Task: estimate the vdW-DF3-opt1 result for Ba2ZnSeO6 (Fm-3m, no. 225) (-1.2% equibiaxial strain in (001)).
Answer: lowest q = 0 optical phonon frequency ν_opt (minus sign if imaginary) 96.78 cm⁻¹

Task: estimate the r²SCAN+U result for Ba4NiSbO8 (Cmmm, no. 65).
Answer: root-mean-square displacement of Ba along one axis at 0 K 0.035 angstrom, root-mean-square displacement of Ni along one axis at 0 K 0.038 angstrom, root-mean-square displacement of Sb along one axis at 0 K 0.029 angstrom and root-mean-square displacement of O along one axis at 0 K 0.060 angstrom

Task: estimate the r2SCAN result for Y3Pd2Zn (P4/mmm).
Answer: interband contribution to ε2 at 3 eV 6.5 and interband contribution to ε2 at 5 eV 9.0

Task: estimate the r2SCAN result for Er11In6Ge4 (I4/mmm, no. 139).
Answer: Er 5d projected DOS at the Fermi level (states/eV per Er atom) 0.43, In 5s projected DOS at the Fermi level (states/eV per In atom) 0.019, In 5p projected DOS at the Fermi level (states/eV per In atom) 0.38, Ge 4s projected DOS at the Fermi level (states/eV per Ge atom) 0.003 and Ge 4p projected DOS at the Fermi level (states/eV per Ge atom) 0.13

Q: What does r²SCAN+rVV10 give for RbSrAcCl6 (P-31c)?
A: The atomic volume is 36.2 Å^3/atom.

Task: estimate the r²SCAN+rVV10 result for a-Ta0.62La0.38O2.12 (remark: a learned potential made the glass).
Answer: density 7.42 g/cc

Q: What does r²SCAN+SOC give for electrons in SrO3 (Aea2, no. 41)?
A: The largest ratio of power factor to scattering time at 600 K with a thermopower of at least 100 μV/K in magnitude is 15 ×10¹⁰ W/(m K² s).

Task: estimate the r2SCAN result for Fe2NiGa (I4/mmm, no. 139).
Answer: unscreened Drude plasma energy 6.11 eV, smallest principal Drude plasma energy ħω_p 6.00 eV, ħω of the lowest plasmon 17.85 eV, localised surface plasmon Q factor (−ε1/ε2) for 633 nm light 0.39, solar absorptance of an opaque sample 36 % and visible light transmission (VLT) through a 10 nm film 28 %

Task: estimate the HSE06 result for a V(Al) center in AgCd2AlO4 (I-42m, no. 121).
Answer: E(+2/+1) - E_VBM 0.48 eV, E_CBM - E(+2/+1) 0.88 eV, E(+1/0) - E_VBM 0.78 eV and donor ionization energy (+1/0) 0.58 eV

Task: estimate the r2SCAN result for VB (I41/amd) (remark: metallic, and in good metals electrons carry most of the heat).
Answer: Wiedemann–Franz electronic thermal conductivity at 300 K 55 W/mK, Pugh ratio (K/G) 1.18, speed of sound (longitudinal) 10.4 km/s, transverse speed of sound 6.54 km/s, mean sound velocity vm 7.20 km/s, Debye temperature TD 1032 K and minimum lattice thermal conductivity 3.0 W/mK

Q: What does r2SCAN give for LaAuZnGa2 (I-4m2, no. 119)?
A: The per-atom electron population of the occupied La(5d) states is 2.2, the DOS-weighted average of E − EF over occupied La 5d states is -2.22 eV, the per-atom electron population of the occupied La(4f) states is 0.1, the DOS-weighted average of E − EF over occupied La 4f states is -1.72 eV, the per-atom electron population of the occupied Au(5d) states is 9.5 and the DOS-weighted average of E − EF over occupied Au 5d states is -4.97 eV.

Task: estimate the r²SCAN+rVV10 result for rhombohedral Bi2Te2Se(0001) on rhombohedral Sb2Te3(0001).
Answer: work of separation 0.318 J/m^2 and shortest interatomic distance across the interface 3.92 angstrom

Task: estimate the r2SCAN result for a neutral V(Zn) center in CaZnSn (P6_3mc, no. 186) (zinc-rich environment).
Answer: energy of formation with atoms fixed at their unrelaxed positions 1.14 eV

Task: estimate the r2SCAN result for the (110) surface plane of manganese mononitride (MnN) (F-43m, no. 216).
Answer: electron work function 4.51 eV

Task: estimate the r²SCAN+rVV10 result for Pb(HF)2(AsF6)2 (P-1).
Answer: effective hole mass 9° away from the [1−10] direction 4.3 m₀, effective hole mass 15° away from the [111] direction 29 m₀ and effective hole mass 18° away from the [11−1] direction 40 m₀

Q: What does r2SCAN give for La3Rh7Ge2 (R-3m)?
A: The mean Bader basin volume V_Bader of La is 20.4 Å^3, the mean Bader basin volume V_Bader of Rh is 18.6 Å^3 and the mean Bader basin volume V_Bader of Ge is 13.5 Å^3.

Q: What does r²SCAN+rVV10 give for CoAt2 (I-42d)?
A: The magnetic moment is 0.00 μB per atom.

Task: estimate the r2SCAN result for agricolaite (K4UO2(CO3)3).
Answer: elastic stiffness C44 17.3 GPa, elastic stiffness C55 18.8 GPa, elastic stiffness C66 16.1 GPa, elastic stiffness C15 -5.4 GPa, elastic stiffness C25 -2.3 GPa and elastic stiffness C35 -5.6 GPa

Task: estimate the r2SCAN result for the (100) surface of Ti2IrGe2 (P4/mnc) (9.6 Å film).
Answer: electron work function 4.00 eV

Q: What does r²SCAN+SOC give for holes in bismuth diselenide (BiSe2) (C2/m, no. 12) (remark: The undoped crystal's own electrons and holes change the coefficient by 10 μV/K or more up to 10¹⁸ per cm³ at 600 K and up to 10¹⁹ at 900 K, and the second set's often at heavier doping and lower temperature too. Those values hang on the gap, and on giving electrons and holes the same relaxation time. r2SCAN usually makes a gap too narrow. HSE06 gives these bands a gap of 0.70 eV)?
A: The largest ratio of power factor to scattering time at 300 K with a thermopower of at least 100 μV/K in magnitude is 8.7 ×10¹⁰ W/(m K² s).

Task: estimate the r²SCAN+rVV10 result for Rb2NbSe2S (C2/m).
Answer: effective hole mass parallel to b 1.0 m₀ and hole effective mass along the c axis 11 m₀

Q: What does r²SCAN+rVV10 give for rhombohedral As(0001) on orthorhombic CaBr2(010)?
A: The shortest interatomic distance across the interface is 3.29 angstrom and the dipole potential step across the interface is -0.468 eV.

Q: What does r2SCAN give for the (Sn(Hf) + N(O)) complex in monoclinic hafnium oxide (remark: some electrons of N_O–Sn_Hf(-3) may be the host's own)?
A: The pairing energy (N(O)⁻¹ + Sn(Hf)⁻² ⇌ (N(O)–Sn(Hf))⁻³, positive if bound) is -0.64 eV.

Task: estimate the r²SCAN with the coupling to phonons result for MgAl3 (P4/mmm, no. 123) (spin-orbit: if heavy).
Answer: Sommerfeld coefficient γ (r2SCAN, SOC-corrected where applicable) 5.02 mJ/(mol K²)